Crystal; Space group; Functional; Result
AlNiTlF6; No. 149; SCAN+rVV10; "volume of the conventional unit cell 134.5 Å³; number of atoms in the cell 9"
LiPAsN; No. 24; DFT (PBEsol); "volume of the conventional unit cell 226.6 Å³; number of atoms in the cell 16"
Pd3Hf5; No. 123; DFT (PBEsol); volume of the conventional unit cell (Z = 1) 148.8 Å³
γ-lithium boron nitride; -; DFT (PBEsol); volume of the conventional unit cell (48 atoms) 439.8 Å³